First-principles data

Compound, Space group, Case, Functional, Result, experiment
LiBeBO3, P-1, T = 300 K, DFT-r2SCAN, lattice thermal conductivity κ_L in the a direction 26 W/mK; b-axis lattice thermal conductivity 26 W/mK; lattice thermal conductivity along the c axis 12 W/mK, -
LaMgB3O7, Cmme, T = 300 K, DFT-r2SCAN, lattice thermal conductivity κ_L in the a direction 10 W/mK; b-axis lattice thermal conductivity 11 W/mK; lattice thermal conductivity along the c axis 9.0 W/mK, -
tetragonal FeS, -, T = 300 K, r²SCAN+rVV10, lattice thermal conductivity κ_L in the a direction 15 W/mK; b-axis lattice thermal conductivity 15 W/mK; lattice thermal conductivity along the c axis 2.1 W/mK, FeS (phase not stated): thermal conductivity = 1.05 W/(m K)
LaSiBO5, P3_1, T = 300 K, DFT-r2SCAN, lattice heat conductivity 3.9 W/mK; monoisotopic lattice thermal conductivity 3.9 W/mK; phonon thermal conductivity for a grain size of 100 nm 2.8 W/mK; lattice thermal diffusivity α_L 1.7 mm²/s; isochoric heat capacity Cv 2.23 MJ/(m³ K); mode-heat-capacity-weighted average anharmonic linewidth as a percentage of frequency 1.6, -
Ba2Hf3S8, C2/m, T = 600 K, r²SCAN+rVV10, lattice heat conductivity 1.5 W/mK; monoisotopic lattice thermal conductivity 1.5 W/mK; phonon thermal conductivity for a grain size of 100 nm 1.1 W/mK; lattice thermal diffusivity α_L 0.99 mm²/s; isochoric heat capacity Cv 1.51 MJ/(m³ K); mode-heat-capacity-weighted average anharmonic linewidth as a percentage of frequency 4.8, -
post-spinel Mn3O4, -, T = 600 K, r²SCAN+U, lattice heat conductivity 2.5 W/mK; monoisotopic lattice thermal conductivity 2.5 W/mK; phonon thermal conductivity for a grain size of 100 nm 2.3 W/mK; lattice thermal diffusivity α_L 0.65 mm²/s; isochoric heat capacity Cv 3.81 MJ/(m³ K); mode-heat-capacity-weighted average anharmonic linewidth as a percentage of frequency 5.9, -
La2NiPtO6, P2_1/c, T = 600 K, r²SCAN+U, lattice heat conductivity 2.5 W/mK; monoisotopic lattice thermal conductivity 2.5 W/mK; phonon thermal conductivity for a grain size of 100 nm 2.0 W/mK; lattice thermal diffusivity α_L 0.79 mm²/s; isochoric heat capacity Cv 3.13 MJ/(m³ K); mode-heat-capacity-weighted average anharmonic linewidth as a percentage of frequency 5.6, -
Ag3Sn2Ge3P6, I-43m, T = 300 K, DFT-r2SCAN, lattice heat conductivity 1.0 W/mK; monoisotopic lattice thermal conductivity 1.1 W/mK; phonon thermal conductivity for a grain size of 100 nm 0.84 W/mK; lattice thermal diffusivity α_L 0.58 mm²/s; isochoric heat capacity Cv 1.80 MJ/(m³ K); mode-heat-capacity-weighted average anharmonic linewidth as a percentage of frequency 2.8, -
Na3VOS3, Cmc21, at 300 K, DFT-r2SCAN, b-axis lattice thermal conductivity 1.2 W/mK, -
CaScAlSiO6, P2_1/c, T = 300 K, DFT-r2SCAN, lattice heat conductivity 5.4 W/mK; monoisotopic lattice thermal conductivity 5.5 W/mK; phonon thermal conductivity for a grain size of 100 nm 4.2 W/mK; lattice thermal diffusivity α_L 2.2 mm²/s; isochoric heat capacity Cv 2.43 MJ/(m³ K); mode-heat-capacity-weighted average anharmonic linewidth as a percentage of frequency 1.5, -